{"compound": "triclinic chromium(III) sulfide", "space_group": "P-1, No. 2", "method": "r²SCAN", "hole effective mass m_h* at 20° to the [11−1] axis [m_e]": 1.3, "hole effective mass m_h* at 21° to the [1−10] axis [m_e]": 1.9, "hole effective mass m_h* at 12° to the [111] axis [m_e]": 2.1}
{"compound": "In2GeS4", "space_group": "C2/m", "method": "r²SCAN", "electron effective mass [m_e]": 0.29}
{"compound": "(112) tetragonal Sr3TiO5 surface", "space_group": "I4/mcm, No. 140", "system": "a half layer of Sr4O2 termination above 2 O, from the bulk band edges", "method": "HSE06", "CBM depth below vacuum [eV]": -1.01}
{"compound": "La3MoO7", "space_group": "P212121", "method": "r²SCAN+U and HSE06", "highest polar longitudinal optical phonon frequency [1/cm]": 783}
{"compound": "cubic LiTaIrGa", "space_group": "F-43m, No. 216", "method": "r²SCAN shifted to the HSE06 gap", "α_dir(589 nm) [per μm]": 2.0, "ideal solar cell efficiency η (thickness L = 0.5 μm, direct absorption) [%]": 13.0}
{"compound": "orthorhombic Sr4IrGa3", "space_group": "Pmm2, No. 25", "method": "r²SCAN", "density of states at the Fermi level [per eV per atom]": 0.60}
{"compound": "MoN", "space_group": "P63/mmc", "method": "r²SCAN", "Mo-4d N(E_F) per eV per Mo atom": 0.58, "N-2p N(E_F) per eV per N atom": 0.085}
{"compound": "HfTi4Te10", "space_group": "C2/m", "method": "r²SCAN+rVV10", "theoretical density [g/cm³]": 6.51, "signed distance to the hull of all other phases (positive above) [meV/atom]": 5, "E_coh per atom [eV per atom]": 4.28, "DOS(E_F) [per eV per atom]": 0.39}